DFT results

1. Br3NaSn (Cmc2_1, #36): r²SCAN+rVV10 unit-cell volume 631.6 Å³, number of atoms in the cell 20
2. CGeNbZr (P-6m2, #187): rev-vdW-DF2 unit-cell volume (8 atoms) 122.1 Å³
3. SnGeSeTe (Pmc21): r²SCAN+rVV10 unit-cell volume 223.0 Å³, number of formula units Z 2, volume per atom 27.88 Å³
4. Nb2S3Se3 (Pm, #6): rev-vdW-DF2 unit-cell volume 158.2 Å³, number of formula units Z 1
5. Na2O2 (P6/m, #175): r²SCAN+rVV10 unit-cell volume 173.9 Å³, number of atoms in the cell 12
6. Ni4Si4Th3 (Immm, #71): r2SCAN unit-cell volume (22 atoms) 389.4 Å³, volume per atom 17.70 Å³
7. SSeZr (P3m1, #156): vdW-DF3-opt2 unit-cell volume (Z = 1) 70.74 Å³
8. I2Zr (P6_3/mmc, #194): r²SCAN+rVV10 unit-cell volume 185.0 Å³, number of formula units Z 2
9. SiTe3Tl2 (Pnma, #62): r²SCAN+rVV10 unit-cell volume (24 atoms) 794.9 Å³, volume per atom 33.12 Å³
10. LiAuS2 (C2/m): AM05 unit-cell volume (Z = 2) 154.9 Å³
11. O2Sb (I4_1/amd, #141): PBEsol unit-cell volume 186.5 Å³, number of atoms in the cell 12
12. C2SiTa (P6_3mc, #186): PET-OMat-S (machine-learned potential) unit-cell volume (8 atoms) 99.19 Å³, volume per atom 12.40 Å³
13. HfO4Zr (I4_1/amd, #141): PBEsol unit-cell volume 256.6 Å³, number of atoms in the cell 24
14. SSe2Te2Zn5 (Imm2, #44): r2SCAN unit-cell volume 485.6 Å³, number of formula units Z 2
15. NbRh3 (Pm-3m): SCAN unit-cell volume 57.37 Å³, number of atoms in the cell 4
16. BiMn2O7Y (Imma, #74): PBE+U unit-cell volume (Z = 4) 523.6 Å³